{"formula": "AlCu2LaS4", "sg": "No. 23", "xc": "r²SCAN", "maximum electronic contribution to the Pockels coefficient [pm/V]": 1.02}
{"formula": "In3Ta3O12B2", "sg": "No. 189", "xc": "r²SCAN", "maximum electronic contribution to the Pockels coefficient [pm/V]": 0.15}
{"formula": "PZT 75/25", "sg": "No. 107", "xc": "r²SCAN", "maximum electronic contribution to the Pockels coefficient [pm/V]": 1.25}
{"formula": "BaSrHfSnO6", "sg": "F-43m", "xc": "r²SCAN", "maximum electronic contribution to the Pockels coefficient [pm/V]": 0.01, "refr. index": 2.012}
{"formula": "Nb6SrO16", "sg": "No. 38", "xc": "r²SCAN", "maximum electronic contribution to the Pockels coefficient [pm/V]": 0.25}